DFT results

[HSE06 + SOC] Ga0.8125Al0.1875N/Ga0.5Al0.5N on a (10−10) Ga0.8125Al0.1875N substrate (remark: this method failed a lab check: barrier for holes): Ev(first layer) - Ev(second layer) = 0.165 eV
[HSE06 + SOC] Mg0.875Hg0.125Se/InAs on a (110) CdS0.25Se0.75 substrate: Ev(first layer) - Ev(second layer) = -1.398 eV, calculated band gap of the first layer = 2.509 eV, calculated band gap of the second layer = 0.322 eV